[r2SCAN] orthorhombic BiIn2O3F3 [Pca21]: total spin moment = 0.00 μB per formula unit
[r²SCAN+rVV10] tetragonal Cs2AuCl [P4/mmm]: total spin moment = 0.00 μB per formula unit